With PET-OMat-S (machine-learned potential), we obtain for ordered Cs$_{0.5}$K$_{0.5}$SrBi (P4mm) a unit cell volume (6 atoms) of 296.3 Å³.
Calculations on AlNi$_2$Ti (Fm$\bar{3}$m) with DFT (LDA) yield a unit cell volume (Z = 4) of 192.5 Å³.
Calculations on Fe$_2$Mn$_2$Ni$_5$Pt$_4$ (Cm) with PET-OMat-S (machine-learned potential) yield a conventional cell volume (Z = 2) of 338.4 Å³.
Calculations on Au4Cu3 (Immm) with DFT (r2SCAN) yield a cell volume V of 209.9 Å³ and a number of formula units Z of 2.
Calculations on CsMnSe$_2$ (I$\bar{4}$m2) with BEEF-vdW yield a unit cell volume of 255.8 Å³ and a number of atoms in the cell of 8.
With DFT (r2SCAN), we obtain for hcp copper a unit-cell volume (2 atoms) of 22.99 Å³ and a volume per atom of 11.49 Å³.
With r2SCAN+rVV10, we obtain for RhSe$_4$ (P2$_1$/c) a conventional cell volume of 221.8 Å³ and a number of formula units Z of 2.
With DFT (r2SCAN), we obtain for TaNiSi2 (Cmcm) a unit cell volume of 218.1 Å³ and a number of formula units Z of 4.
With DFT (r2SCAN), we obtain for Ag$_3$Se$_3$Y (P$\bar{3}$1m) a unit cell volume (Z = 2) of 331.7 Å³.
Calculations on CdIrTh (P$\bar{6}$2m) with MACE-MPA-0 (machine-learned potential) yield a unit cell volume of 203.1 Å³, a number of atoms in the cell of 9 and a volume per atom of 22.56 Å³.
With DFT (PBE), we obtain for hexagonal zinc telluride (P6$_3$mc) a unit cell volume of 118.0 Å³ and a number of formula units Z of 2.
Calculations on Mg3YScCo2 (C2/m) with DFT (r2SCAN) yield a cell volume V of 568.6 Å³ and a number of formula units Z of 4.
Calculations on BeZn2TeSe2 (Cm) with PET-OMAD-S+D3(BJ) (machine-learned potential) yield a volume of the conventional unit cell (24 atoms) of 516.9 Å³ and a volume per atom of 21.54 Å³.
Calculations on rock salt barium telluride (Fm$\bar{3}$m) with PW91 yield a conventional cell volume (8 atoms) of 351.6 Å³ and a volume per atom of 43.95 Å³.
With DFT (r2SCAN), we obtain for Sb$_2$Sc$_3$Se (P$\bar{3}$m1) a unit-cell volume (6 atoms) of 142.2 Å³.
With MACE-MPA-0 (machine-learned potential), we obtain for tetragonal sodium tantalate a unit-cell volume of 123.0 Å³ and a number of atoms in the cell of 10.
Calculations on PdPt$_3$V$_2$ (Pmm2) with SevenNet-0 (machine-learned potential) yield a conventional cell volume (Z = 1) of 88.03 Å³.
With PBE+U, we obtain for YCrTeO6 (P-31c) a volume of the unit cell (Z = 2) of 228.4 Å³ and a volume per atom of 12.69 Å³.
With DFT (PBEsol), we obtain for Al3BN3P (P3m1) a volume of the unit cell (8 atoms) of 87.49 Å³.
With DFT (LDA), we obtain for AlAsIn$_2$P$_2$ (I$\bar{4}$m2) a cell volume V of 285.2 Å³ and a number of formula units Z of 2.
Calculations on rock salt gallium phosphide with HSEsol+SOC yield a conventional cell volume (Z = 4) of 130.5 Å³.
Calculations on ordered Cs$_{0.5}$Li$_{1.5}$CdTe$_2$ (I$\bar{4}$m2) with DFT (r2SCAN) yield a conventional cell volume (20 atoms) of 628.6 Å³.
With DFT (r2SCAN), we obtain for Ba$_2$Mn$_2$P$_4$Sn (P$\bar{4}$m2) a cell volume of 216.0 Å³ and a number of atoms in the cell of 9.
With DFT (r2SCAN), we obtain for CuPd$_8$ (I4/mmm) a volume of the conventional unit cell of 262.4 Å³, a number of atoms in the cell of 18 and a volume per atom of 14.58 Å³.